Cr2Pd3Pt3 (space group Fmmm, No. 69) (no spin) was studied in LDA, where its computed band gap equals 0.00 eV.
Within HSE06, Cs2Co2PdSe4 (space group Fmmm) is found to have a computed band gap of 1.85 eV.